DFT results

| formula | symmetry | functional | result |
|---|---|---|---|
| tetragonal Mg2RhAu4 | I4/mmm, #139 | r²SCAN | bare intraband plasma frequency ħω_p 4.75 eV; minimum Drude plasma frequency over polarization directions 3.81 eV; lowest-energy plasmon 8.59 eV; plasmonic quality factor −ε_1/ε_2 at 633 nm 0.39; solar-weighted absorptance of an optically thick sample 38 %; T_vis of a 10 nm film 27 % |
| tetragonal SrRhGa6 | P4/mmm, #123 | r²SCAN | bare intraband plasma frequency ħω_p 5.37 eV; minimum Drude plasma frequency over polarization directions 4.01 eV; lowest-energy plasmon 13.90 eV; plasmonic quality factor −ε_1/ε_2 at 633 nm 0.45; solar-weighted absorptance of an optically thick sample 35 %; T_vis of a 10 nm film 27 % |
| monoclinic Nb2Rh2Pd | C2/m, #12 | r²SCAN | bare intraband plasma frequency ħω_p 4.58 eV; minimum Drude plasma frequency over polarization directions 4.32 eV; lowest-energy plasmon 11.16 eV; solar-weighted absorptance of an optically thick sample 35 %; T_vis of a 10 nm film 15 %; width of the hyperbolic region 0.00 eV |
| tetragonal Sr2Au3Ga4Si | P-4m2, #115 | r²SCAN | bare intraband plasma frequency ħω_p 4.92 eV; minimum Drude plasma frequency over polarization directions 3.25 eV; lowest-energy plasmon 12.61 eV; plasmonic quality factor −ε_1/ε_2 at 633 nm 0.68; solar-weighted absorptance of an optically thick sample 34 %; T_vis of a 10 nm film 31 % |
| tetragonal PrMo2Si2C | P4/mmm, #123 | r²SCAN | bare intraband plasma frequency ħω_p 3.90 eV; minimum Drude plasma frequency over polarization directions 3.69 eV; lowest-energy plasmon 17.64 eV; solar-weighted absorptance of an optically thick sample 45 %; T_vis of a 10 nm film 25 %; width of the hyperbolic region 0.00 eV |
| C15 Laves phase CeRh2 | - | r²SCAN | bare intraband plasma frequency ħω_p 2.88 eV; lowest-energy plasmon 10.19 eV; plasmonic quality factor −ε_1/ε_2 at 633 nm 0.22; solar-weighted absorptance of an optically thick sample 35 %; T_vis of a 10 nm film 16 %; mean interband ε″ (800–2500 nm) 63 |
| Gd2Co2Br | P-6m2 | r²SCAN | bare intraband plasma frequency ħω_p 2.49 eV; minimum Drude plasma frequency over polarization directions 1.30 eV; lowest-energy plasmon 10.05 eV; solar-weighted absorptance of an optically thick sample 57 %; T_vis of a 10 nm film 32 %; width of the hyperbolic region 0.00 eV |
| tetragonal Nb4GaSb2 | I4/mcm, #140 | r²SCAN | bare intraband plasma frequency ħω_p 2.43 eV; minimum Drude plasma frequency over polarization directions 1.62 eV; lowest-energy plasmon 19.28 eV; solar-weighted absorptance of an optically thick sample 46 %; T_vis of a 10 nm film 21 %; width of the hyperbolic region 0.00 eV |
| SrAu4 | C2/m | r²SCAN | bare intraband plasma frequency ħω_p 5.43 eV; minimum Drude plasma frequency over polarization directions 4.97 eV; lowest-energy plasmon 8.89 eV; plasmonic quality factor −ε_1/ε_2 at 633 nm 0.52; solar-weighted absorptance of an optically thick sample 39 %; T_vis of a 10 nm film 37 % |
| Sc2HfPd3Ge3 | Amm2 | r²SCAN | bare intraband plasma frequency ħω_p 3.06 eV; minimum Drude plasma frequency over polarization directions 2.20 eV; lowest-energy plasmon 16.34 eV; solar-weighted absorptance of an optically thick sample 51 %; T_vis of a 10 nm film 29 %; width of the hyperbolic region 0.00 eV |
| monoclinic AgMg5Se6 | C2/m, #12 | r²SCAN | bare intraband plasma frequency ħω_p 1.68 eV; minimum Drude plasma frequency over polarization directions 1.11 eV; lowest-energy plasmon 16.94 eV; solar-weighted absorptance of an optically thick sample 78 %; T_vis of a 10 nm film 90 %; width of the hyperbolic region 0.13 eV |
| hexagonal Sr3InO | P63/mmc, #194 | r2SCAN+rVV10 | bare intraband plasma frequency ħω_p 2.10 eV; minimum Drude plasma frequency over polarization directions 1.82 eV; lowest-energy plasmon 0.94 eV; photon-energy span of the clear window above the plasmon 0.00 eV; solar-weighted absorptance of an optically thick sample 58 %; T_vis of a 10 nm film 39 % |
| orthorhombic Y2Al | Pnma, #62 | r²SCAN | bare intraband plasma frequency ħω_p 2.32 eV; minimum Drude plasma frequency over polarization directions 2.07 eV; lowest-energy plasmon 12.88 eV; plasmonic quality factor −ε_1/ε_2 at 633 nm 0.06; solar-weighted absorptance of an optically thick sample 45 %; T_vis of a 10 nm film 27 % |
| tetragonal MnCo3 | I4/mmm, #139 | r²SCAN | bare intraband plasma frequency ħω_p 6.05 eV; minimum Drude plasma frequency over polarization directions 5.81 eV; lowest-energy plasmon 7.37 eV; plasmonic quality factor −ε_1/ε_2 at 633 nm 0.29; solar-weighted absorptance of an optically thick sample 36 %; T_vis of a 10 nm film 24 % |
| orthorhombic YAgIn6 | Cmmm, #65 | r²SCAN | bare intraband plasma frequency ħω_p 5.56 eV; minimum Drude plasma frequency over polarization directions 5.07 eV; lowest-energy plasmon 11.39 eV; plasmonic quality factor −ε_1/ε_2 at 633 nm 1.1; solar-weighted absorptance of an optically thick sample 22 %; T_vis of a 10 nm film 16 % |
| Pd14InTe | P4/mmm | r²SCAN | bare intraband plasma frequency ħω_p 3.39 eV; minimum Drude plasma frequency over polarization directions 3.27 eV; plasmonic quality factor −ε_1/ε_2 at 633 nm 0.57; solar-weighted absorptance of an optically thick sample 32 %; T_vis of a 10 nm film 24 %; width of the hyperbolic region 0.00 eV |